DFT (r2SCAN) gives Hf2NiPd (C2/m) a Drude plasma energy ħΩ_p of 3.08 eV, a √⟨v_F²⟩ of 3.53 ×10⁵ m/s, a bulk resistivity × electron mean free path of 19.4 ×10⁻¹⁶ Ω m², a minimum unscreened plasma frequency of 2.31 eV, a ħω_p (max) of 3.82 eV and a resistivity–mean free path product along the best axis of 12.7 ×10⁻¹⁶ Ω m².
DFT (r2SCAN) predicts that La3BC2Br2 (Pnma) has a Drude plasma energy ħΩ_p of 1.61 eV, a √⟨v_F²⟩ of 3.78 ×10⁵ m/s, a bulk resistivity × electron mean free path of 75.1 ×10⁻¹⁶ Ω m², a minimum unscreened plasma frequency of 0.42 eV, a ħω_p (max) of 2.13 eV and a resistivity–mean free path product along the best axis of 42.7 ×10⁻¹⁶ Ω m².